crystal; symmetry; method; result
Cd4S5Zn; Imm2, orthorhombic; hybrid DFT (HSE06); "unit-cell volume 486.5 Å³; number of formula units Z 2; volume per atom 24.32 Å³"
Al3C3Mn4W2; C2/c, monoclinic; DFT (r2SCAN); volume of the unit cell (Z = 4) 593.8 Å³